Computed values

| Crystal | Functional | Remark | Inverse interface capacitance with relaxed ions [m²/F] | Added equivalent oxide thickness with relaxed ions [Å] |
|---|---|---|---|---|
| Lu<sub>2</sub>O<sub>3</sub>(110) (Ia-3) on an Au(110) (Fm-3m) substrate | r2SCAN+rVV10 | an idealized interface; this method failed its lab check | 0.2 | 0.1 |
| SrF<sub>2</sub>(111) (Fm-3m) on a Mo(110) (Im-3m) substrate | r2SCAN+rVV10 | an idealized interface; this method failed its lab check | -2.2 | -0.8 |
| HfO<sub>2</sub>(111) (Fm-3m) (distorted by relaxation) on a Pd(111) (Fm-3m) substrate | r2SCAN+rVV10 | it rests on a soft mode; an idealized interface; this method failed its lab check | 1.1 | 0.4 |
| Pca21 ZrO2(100) on Im-3m Ta(100) | r2SCAN+rVV10 | an idealized interface; this method failed its lab check | -0.4 | -0.1 |
| epitaxial SrF2 on Si(111) | r2SCAN+rVV10 | an idealized interface; not checked against measurements | 5.9 | 2.0 |